Simulation summary

compound & symmetry & case & functional & remark & formation energy from the elements [eV atom⁻¹] \\
\hline
W₂N₃ (ditungsten trinitride) & P6₃/mmc & ultrathin sheet, 1 layer & rVV10 & - & -0.08 \\
CaI₄Sr & Cmmm & - & LDA & - & -1.97 \\
Be₃S₃SeSn & Pmm2 & - & PET-OMat-S (machine-learned potential) & - & -0.68 \\
Ge₂Ni₃Pt & P6̄m2 & - & vdW-DF & doubtful: it includes the strain energy of another functional's geometry & -0.02 \\
Cu₃O₁₆P₄Sr₃ & P2₁/c & - & r2SCAN+U & - & -2.53 \\
tetragonal Ge₃Nb₅ & - & - & MS2 & - & -0.59 \\
MgO₃Sn₂ & Pmm2 & - & WC & doubtful: it includes the strain energy of another functional's geometry & -1.59 \\
Al₃Mo₂ & Fdd2 & - & LDA & doubtful: it includes the strain energy of another functional's geometry & -0.11 \\
Cl₁₃Fe₂ & P1̄ & - & r2SCAN+U+rVV10 & - & -0.49 \\
As₆Ga₈PSb & R3m & - & PET-OMat-S (machine-learned potential) & - & -0.30 \\
CdZn6Te7 & R3m & - & PBEsol & - & -0.39 \\
ClGdO₃Se & Pnma & - & MACE-MPA-0 (machine-learned potential) & - & -2.18 \\